Simulation summary

Task: estimate the hybrid DFT (HSE06) result for NbSr2N3 in C2/c.
Answer: unit cell volume (Z = 8) 847.1 Å³ and volume per atom 17.65 Å³

Q: What does DFT (r2SCAN) give for Ru3YLaSi3 in P4/nmm?
A: The volume of the unit cell (16 atoms) is 293.0 Å³.

Task: estimate the DFT (PBE) result for L10 PdNi.
Answer: cell volume V 26.47 Å³ and number of atoms in the cell 2

Q: What does r²SCAN+rVV10 give for Al3Si4Sb3 in Pm?
A: The cell volume is 2038 Å³ and the number of formula units Z is 8.

Q: What does r²SCAN+D3(BJ) give for Ti2SSe2Te in P3m1?
A: The unit cell volume is 274.0 Å³, the number of formula units Z is 2 and the volume per atom is 22.84 Å³.

Q: What does PET-OMAD-S (machine-learned potential) give for hafnium germanate in P-421m?
A: The cell volume V (Z = 2) is 130.4 Å³.

Task: estimate the rev-vdW-DF2 result for Ge4S2TeSe in Cm.
Answer: volume of the conventional unit cell (32 atoms) 753.2 Å³

Q: What does DFT (r2SCAN) give for BaYCu10 in Pmmm?
A: The unit cell volume (12 atoms) is 187.0 Å³.

Q: What does PET-OMat-S (machine-learned potential) give for PbAs2S4 in Pnma?
A: The unit cell volume (Z = 4) is 667.5 Å³.

Task: estimate the r²SCAN+U result for FeLi2F4 in C2.
Answer: unit cell volume (14 atoms) 165.1 Å³

Task: estimate the DFT (PBEsol) result for L12 Co3Ta.
Answer: unit-cell volume 46.16 Å³ and number of formula units Z 1

Q: What does DFT (r2SCAN) give for TlGe2PTe4 in R3m?
A: The unit cell volume (hexagonal axes, Z = 3) is 691.9 Å³.

Task: estimate the DFT (PBEsol) result for AlMgSc3 in Cmcm.
Answer: volume of the conventional unit cell (20 atoms) 423.0 Å³

Q: What does DFT (r2SCAN) give for lutetium hexaboride in Pm-3m?
A: The conventional cell volume (7 atoms) is 67.33 Å³.

Q: What does DFT (r2SCAN) give for Ga2CoCa in R-3m?
A: The unit cell volume (hexagonal axes) is 226.8 Å³ and the number of formula units Z is 3.

Q: What does DFT (PBEsol) give for Tl3PoF in Pm-3m?
A: The unit cell volume is 142.2 Å³ and the number of atoms in the cell is 5.

Task: estimate the DFT (r2SCAN) result for CeIr2B2C in I4/mmm.
Answer: unit cell volume (Z = 2) 152.8 Å³

Q: What does PET-OMat-S (machine-learned potential) give for PtMnSb in P42/mmc?
A: The unit cell volume is 123.6 Å³, the number of atoms in the cell is 6 and the volume per atom is 20.59 Å³.

Task: estimate the DFT (r2SCAN) result for cubic TaBiBa2O6.
Answer: unit cell volume (Z = 4) 637.2 Å³ and volume per atom 15.93 Å³

Task: estimate the DFT (r2SCAN) result for InCu6B6Se6 in P-1.
Answer: cell volume 606.9 Å³ and number of formula units Z 2

Q: What does hybrid DFT (HSE06) give for Mg4CdHgTe6 in P1?
A: The unit-cell volume (Z = 1) is 410.5 Å³.

Task: estimate the DFT (r2SCAN) result for Al2Ga3InN6 in P3m1.
Answer: unit cell volume 140.5 Å³ and number of formula units Z 1

Task: estimate the r²SCAN+rVV10 result for KBF2(OH)2 in P212121.
Answer: unit-cell volume (32 atoms) 352.0 Å³

Task: estimate the PET-OMAD-S (machine-learned potential) result for B2 HfRu.
Answer: conventional cell volume (Z = 1) 32.97 Å³

Task: estimate the SevenNet-l3i5+D3(BJ) (machine-learned potential) result for HfSnSSe3 in P3m1.
Answer: volume of the conventional unit cell (Z = 1) 147.3 Å³

Task: estimate the DFT (r2SCAN) result for ordered Mg0.5Zn0.5Ag in P4/mmm.
Answer: cell volume 66.60 Å³, number of atoms in the cell 4 and volume per atom 16.65 Å³

Q: What does r²SCAN+rVV10 give for BiSb3Te3 in R3m?
A: The unit cell volume (hexagonal axes, 21 atoms) is 690.7 Å³.

Task: estimate the PBEsol+D3(BJ) result for Sb2O2Se in Immm.
Answer: unit cell volume 200.0 Å³ and number of atoms in the cell 10

Q: What does vdW-DF3-opt1 give for NaTlO in R-3m?
A: The conventional cell volume (hexagonal axes, Z = 6) is 331.4 Å³ and the volume per atom is 18.41 Å³.

Task: estimate the vdW-DF-cx result for Ca2C in Fm-3m.
Answer: volume of the conventional unit cell (Z = 4) 242.1 Å³

Task: estimate the revPBE result for Cd2SSe in P4/mmm.
Answer: unit cell volume 91.84 Å³, number of formula units Z 1 and volume per atom 22.96 Å³

Task: estimate the PET-MAD-S 1.6 (machine-learned potential) result for Li2Cs2SeTe in P4mm.
Answer: conventional cell volume 191.2 Å³ and number of formula units Z 1